We ran the study of a defect (r2SCAN, against HSE06's band edges, with one trapped carrier's self-interaction removed) on the $\mathrm{Cu_{i}}$ defect in Mg$_2$O$_3$Sr (Immm, #71) and found that its defect formation energy E$_f$ (E$_F$ at midgap, most favorable chemical potentials) is 2.74 eV and its interstitial E$_f$ at E$_F$ = E$_g$/2 (elemental chemical potential) is 2.74 eV.

When the $\mathrm{Pb_{Bi}}$ defect in Bi$_{12}$O$_{20}$Sn (I23, #197) is calculated with the study of a defect (r2SCAN, against HSE06's band edges), the defect formation energy E$_f$ (E$_F$ at midgap, most favorable chemical potentials) is 0.35 eV.

We ran the study of a defect (r2SCAN, against HSE06's band edges, with one trapped carrier's self-interaction removed) on interstitial Na in Ca2Hf3O8 (C2/m) and found that its defect formation energy E$_f$ (E$_F$ at midgap, most favorable chemical potentials) is -0.72 eV and its E$_f$(Na_i) at E$_F$ = E$_{VBM}$ + E$_g$/2 with μ_Na at its elemental value is -0.72 eV.

We ran the study of a defect (r2SCAN+rVV10, against HSE06's band edges) on the $\mathrm{F_{i}}$ defect in zirconium diselenide (P$\bar{3}$m1, #164) and found that its defect formation energy E$_f$ (E$_F$ at midgap, most favorable chemical potentials) is 1.74 eV and its interstitial E$_f$ at E$_F$ = E$_g$/2 (elemental chemical potential) is -2.32 eV.

We ran the study of a defect (r2SCAN, against HSE06's band edges, with one trapped carrier's self-interaction removed) on the $\mathrm{Li_{Zn}}$ defect in LaRbTe$_3$Zn (Cmcm, #63) and found that its defect formation energy E$_f$ (E$_F$ at midgap, most favorable chemical potentials) is -0.12 eV and its peak position of the acceptor luminescence band is 1.36 eV.

When Ge on Tl's site in Mg2TlSn2As5 (P1) is calculated with the study of a defect (r2SCAN, against HSE06's band edges), the defect formation energy E$_f$ (E$_F$ at midgap, most favorable chemical potentials) is -0.89 eV.

We ran the study of a defect (r2SCAN, against HSE06's band edges) on the $\mathrm{Fe_{Si}}$ defect in wurtzite silicon carbide and found that its defect formation energy E$_f$ (E$_F$ at midgap, most favorable chemical potentials) is 3.10 eV.

We ran the study of a defect (r2SCAN, against HSE06's band edges) on the $\mathrm{Co_{i}}$ defect in Al$_2$BeN$_4$Si (Pc, #7) and found that its defect formation energy E$_f$ (E$_F$ at midgap, most favorable chemical potentials) is 5.76 eV and its E$_f$(Co_i) at E$_F$ = E$_{VBM}$ + E$_g$/2 with μ_Co at its elemental value is 5.76 eV.

We ran the study of a defect (r2SCAN, against HSE06's band edges) on interstitial Mg in ScGa7N8 (Cm) and found that its defect formation energy E$_f$ (E$_F$ at midgap, most favorable chemical potentials) is 1.90 eV and its interstitial E$_f$ at E$_F$ = E$_g$/2 (elemental chemical potential) is 1.24 eV.

When Ti on Si's site in monoclinic Cu2SiS3 (Cc) is calculated with the study of a defect (r2SCAN, against HSE06's band edges), the defect formation energy E$_f$ (E$_F$ at midgap, most favorable chemical potentials) is 0.47 eV.

When the $\mathrm{F_{i}}$ defect in CdHg$_2$Te$_3$ (Cc, #9) is calculated with the study of a defect (r2SCAN+rVV10, against HSE06's band edges), the defect formation energy E$_f$ (E$_F$ at midgap, most favorable chemical potentials) is 1.07 eV and the interstitial E$_f$ at E$_F$ = E$_g$/2 (elemental chemical potential) is -2.21 eV.

When the $\mathrm{Ti_{Si}}$ defect in cubic perovskite strontium metasilicate is calculated with the study of a defect (r2SCAN, against HSE06's band edges, with one trapped carrier's self-interaction removed), the defect formation energy E$_f$ (E$_F$ at midgap, most favorable chemical potentials) is -1.25 eV.